crystal & space group & method & remark & result \\
\hline
monoclinic GdO$_2$ (gadolinium oxide) & No. 12 & PBEsol & other calculations of this phase find no net moment & total spin moment per formula unit 7.00 μB \\
cubic antiperovskite SnBa$_3$O & - & r²SCAN & - & net moment per formula unit 0.00 μB \\
Cs2NpBr6 & Fm-3m & PBEsol+SOC & other calculations of this phase find no net moment & total magnetic moment 2.68 μB/formula unit \\
monoclinic CuAs$_2$O$_6$ & No. 12 & r²SCAN+U & - & total magnetic moment per formula unit 0.00 μB \\
SiO2 & Immm & r²SCAN & - & net magnetic moment 0.00 μB per formula unit \\
tetragonal CsHTe & No. 87 & r²SCAN+rVV10 & - & magnetic moment 0.00 μB per formula unit \\
hexagonal Sc$_2$AlB$_2$ (scandium aluminum boride) & No. 194 & r²SCAN+rVV10 & - & net magnetic moment 0.00 μB per formula unit \\
rhombohedral La$_4$RuCuI$_2$ (lanthanum ruthenium copper iodide) & No. 166 & r²SCAN & - & total spin moment per formula unit 1.48 μB \\
triclinic Y$_4$Zr$_3$O$_{12}$ (yttrium zirconium oxide) & No. 1 & HSE06 & - & total magnetic moment per formula unit 0.00 μB \\
monoclinic Na$_3$BiO$_4$ (sodium bismuth oxide) & No. 13 & r²SCAN+rVV10 & - & magnetic moment 0.00 μB per formula unit \\
cubic Mn-Pd-Pb compound MnPd$_2$Pb & No. 225 & optB86b-vdW & - & net moment per formula unit 4.24 μB \\
hexagonal ZnAlN (zinc aluminum nitride) & No. 194 & r²SCAN & - & total magnetic moment per formula unit 0.00 μB \\
TiO2 & Pnnm & r²SCAN & - & total magnetic moment 0.00 μB/formula unit \\
Fe4Co & I4/m & PBEsol & - & total spin moment per formula unit 11.85 μB \\
Co2B & I4/mcm & LDA & - & magnetic moment per formula unit 1.52 μB \\
trigonal BaMg$_2$N$_2$ (barium magnesium nitride) & No. 164 & r²SCAN & - & total magnetic moment 0.00 μB/formula unit \\
LuCoB4 & Cmcm & r²SCAN & - & magnetic moment 0.00 μB/formula unit \\
orthorhombic Sc-Zn-Al compound ScZn$_{10}$Al$_2$ & No. 71 & r²SCAN+rVV10 & - & magnetic moment 0.00 μB/formula unit \\
rhombohedral CuScO$_3$ (copper scandium oxide) & No. 161 & r²SCAN+U & - & total spin moment 0.00 μB/formula unit \\
Y6PtS5 & C2/m & r²SCAN & - & total magnetic moment 0.00 μB/formula unit \\
HfCo3P2 & P6/mmm & revPBE & another spin order may be lower & total magnetic moment per formula unit 1.02 μ_B \\
L10 PtNi & No. 123 & LAK & - & magnetic moment 1.37 μB/formula unit \\
hexagonal Ba$_2$GaAlGe$_2$ (barium gallium aluminum germanide) & No. 187 & r²SCAN+rVV10 & - & magnetic moment 0.00 μB/formula unit \\
hexagonal TiAmSi$_3$O$_9$ & No. 188 & r²SCAN+U & - & net magnetisation 7.0 μB per formula unit \\